1. CuV2(PO4)3 in C2: r2SCAN+U ΔHf -2.31 eV/atom
2. rhombohedral strontium hexafluorogermanate (SrGeF6) in R-3m, (11-20) face, film thickness 7.1 Å: BEEF-vdW surface EA 3.68 eV
3. lead titanate (100) [P4mm]/zirconia(001) [P42/nmc] interface: r2SCAN+rVV10 work of interfacial separation 1.60 J m-2, shortest distance across the interface 1.92 Å, potential step due to the interface dipole -0.763 eV
4. trigonal PdGeF6 in P-31c, calculated at 300 K: r2SCAN meta-GGA a-axis κph within one 100 nm crystallite 3.6 W/m·K, lattice thermal conductivity along the b axis within a single 100 nm grain 3.6 W/m·K, c-axis κph within one 100 nm crystallite 4.8 W/m·K
5. tetragonal ZnMg2 in I4/mcm: r2SCAN meta-GGA mean Mg Bader volume 11.2 Å^3, mean Zn Bader volume 35.9 Å^3
6. triclinic C12H19Cl3O3Si2 in P-1: r2SCAN+rVV10 ΔHf -0.37 eV/atom
7. monoclinic HgGe4Br8 in C2/m: r2SCAN+rVV10 Hg 5d orbital occupancy per atom 10, centre of gravity of the occupied Hg 5d states with respect to the top of the valence band -4.18 eV, Ge 4s orbital occupancy per atom 2.0, centre of gravity of the occupied Ge 4s states with respect to the top of the valence band -6.63 eV, Ge 4p orbital occupancy per atom 1.7, Br 4p orbital occupancy per atom 5.2
8. monoclinic Sr2CN2Cl2 in C2/m, La_Sr defect, growth conditions giving the lowest defect formation energy: r2SCAN with HSE06 band edges formation energy for EF in the middle of the band gap 0.01 eV
9. trigonal Re2WS2Se2Te2 in P3m1: mBEEF (remark: doubtful: it includes the strain energy of another functional's geometry) ΔHf -0.13 eV/atom
10. Co2PaUO8 in I-4m2: r2SCAN+U net spin moment 0.08 μ_B/atom
11. monoclinic SnFe2MnC in C2/m: r2SCAN meta-GGA unscreened plasma frequency 2.15 eV, RMS Fermi velocity 2.80 ×10⁵ m/s, ρ0 × λ 32.8 ×10⁻¹⁶ Ω m², minimum plasma frequency 1.82 eV, ωp,max 2.37 eV, resistivity scaling figure of merit ρλ for the best axis 26.8 ×10⁻¹⁶ Ω m²
12. niobium pentoxide (111) [C2/c]/indium tantalate (010) [P2/c] interface: r2SCAN+rVV10 with HSE06 band edges VBM of Nb2O5 relative to InTaO4 0.0456 eV, CBM of Nb2O5 relative to InTaO4 -1.21 eV
13. Cs2IrBrCl5 in I4mm: r2SCAN+rVV10 cohesive energy 3.40 eV/atom, crystal density 4.49 g/cm^3, spin-orbit-corrected formation energy per atom -1.510 eV/atom
14. monoclinic VTaTiO6 in Pc: r2SCAN+U ΔHf -3.05 eV/atom
15. tetragonal palladium(II) oxychloride (Pd2OCl2) in I41/amd, (101) face, outermost layer a half layer of Pd, subsurface Cl: r2SCAN meta-GGA outward relaxation of surface Pd atoms relative to the slab center -0.45 Å
16. triclinic Mo4La3O16F in P-1, S_F defect: r2SCAN with HSE06 band edges (remark: further charges may be stable) zero-phonon line energy E_ZPL for capture of a hole by the defect with charge -1 2.89 eV, reorganization energy for hole capture by the q = -1 defect 0.88 eV, mean phonon energy ħω for hole capture at q = -1 51 meV, lower-bound Huang-Rhys factor for capture of a hole by the defect with charge -1 17.3, vertical emission energy for radiative hole capture by the -1 state 2.01 eV
17. TiPtAl in Pnma: r2SCAN meta-GGA average volume per atom 16.0 Å^3/atom
18. YScAl2N4 in C2/m: r2SCAN meta-GGA total (electronic + ionic) dielectric constant 33.9
19. alpha-quartz silicon dioxide, As_Si-Mg_Si: r2SCAN meta-GGA (remark: As_Si–Mg_Si(-3) has rearranged away from the named sites; the host may rearrange around As_Si–Mg_Si(-3); As_Si–Mg_Si(-3) may not be converged) association energy (positive if bound) for (As_Si-Mg_Si) (q = -3) formed from As_Si (q = -1) + Mg_Si (q = -2) -1.44 eV
20. hexagonal AgSrSi in P63/mmc, Ba_Sr defect, 1 of 8 replaced: optB88-vdW density of states within about 0.4 eV of the Fermi energy 0.672 states/eV per atom
21. monoclinic ReAg3Br2F6 in C2/m: r2SCAN meta-GGA distance between the nearest rhenium and fluorine atoms 1.89 Å, distance between the nearest silver and bromine atoms 2.59 Å
22. tetragonal NbGaBa2O6 in P4/mmm: DFT (PBEsol) G_Hill 99.21 GPa, E_Hill 246.6 GPa, elastic stiffness coefficient c11 313.6 GPa, elastic stiffness coefficient c12 103.0 GPa, elastic stiffness coefficient c13 100.1 GPa
23. SnTaS2 in P63/mmc, element: Sn: r2SCAN+rVV10, calibrated ¹¹⁹Sn Mössbauer isomer shift 3.06 mm/s
24. hexagonal Al3CoNb3Si2 in P-62m: HSE12 computed band gap Eg 0.00 eV